We ran PBEsol on TiAg5 (P-62m) and found that its unit-cell volume is 98.93 Å³, its number of formula units Z is 1 and its volume per atom is 16.49 Å³. When cobalt(III) selenide (No. 167) is calculated with r²SCAN, the unit cell volume (hexagonal axes, Z = 6) is 495.9 Å³. When YCd3Si2 (No. 191) is calculated with PBEsol, the unit-cell volume (Z = 1) is 125.2 Å³. We ran r2SCAN+U on MgTiV(PO4)3 (No. 9) and found that its volume of the unit cell (Z = 4) is 866.2 Å³. We ran LDA on ScIn2AlO6 (R3) and found that its volume of the unit cell (hexagonal axes, Z = 3) is 332.5 Å³. When Ta3V2Pd (Cmmm) is calculated with r²SCAN, the unit cell volume is 191.0 Å³ and the number of formula units Z is 2. We ran r²SCAN on Ru3O8 (Cmmm) and found that its unit cell volume (22 atoms) is 252.3 Å³. We ran r²SCAN on Sr2CdAu (No. 38) and found that its conventional cell volume is 258.2 Å³, its number of atoms in the cell is 8 and its volume per atom is 32.28 Å³. We ran r2SCAN+rVV10 on copper chromium selenophosphate (No. 14) and found that its unit-cell volume (40 atoms) is 918.4 Å³. When NaLuF4 (P3) is calculated with r²SCAN, the unit-cell volume is 208.1 Å³ and the number of formula units Z is 3. We ran PBEsol on Rb2PdSe2S4 (P42/m) and found that its unit cell volume (18 atoms) is 477.9 Å³. When MnFe8Pt3 (No. 10) is calculated with HISS (remark: not the ground state; doubtful: the cell isn't fully relaxed), the unit cell volume (12 atoms) is 171.1 Å³ and the volume per atom is 14.26 Å³. We ran AM05 on TaV5 (No. 164) and found that its volume of the conventional unit cell (6 atoms) is 82.65 Å³. When Sc4InC2Pb (No. 187) is calculated with HSE06, the unit cell volume (8 atoms) is 148.8 Å³. When Cr4CP3 (C2) is calculated with PBEsol, the unit cell volume (32 atoms) is 343.0 Å³ and the volume per atom is 10.72 Å³. When Cu8In (No. 139) is calculated with PET-MAD-S 1.6 (machine-learned potential), the volume of the unit cell is 225.9 Å³, the number of atoms in the cell is 18 and the volume per atom is 12.55 Å³. We ran r²SCAN on TiZrNb2Si2 (No. 107) and found that its conventional cell volume (12 atoms) is 207.8 Å³ and its volume per atom is 17.32 Å³. When CuGePS (No. 160) is calculated with HSE06, the volume of the conventional unit cell (hexagonal axes) is 227.0 Å³ and the number of atoms in the cell is 12. When chalcopyrite silver indium selenide is calculated with HISS, the volume of the unit cell (16 atoms) is 445.7 Å³. We ran PET-MAD-S 1.6 (machine-learned potential) on WMoO4 (No. 113) and found that its unit-cell volume (12 atoms) is 133.5 Å³. When Hf3GeO8 (No. 12) is calculated with vdW-DF2, the unit cell volume is 303.5 Å³ and the number of formula units Z is 2. When MgRhP (No. 189) is calculated with r²SCAN, the volume of the unit cell is 130.9 Å³ and the number of atoms in the cell is 9. We ran r2SCAN+U on MgCoAs2O7 (P21/c) and found that its unit cell volume (44 atoms) is 534.2 Å³ and its volume per atom is 12.14 Å³. When molybdenum trifluoride (No. 193) is calculated with r2SCAN+U, the volume of the conventional unit cell (Z = 2) is 125.1 Å³ and the volume per atom is 15.64 Å³.